Calculated properties

Calculations on monoclinic gallium oxide with r2SCAN0 yield a net magnetic moment of 0.00 μB/formula unit.

With r²SCAN, we obtain for hexagonal Mg-Pt compound Mg3Pt [P63/mmc, No. 194] a net magnetic moment of 0.00 μB/formula unit.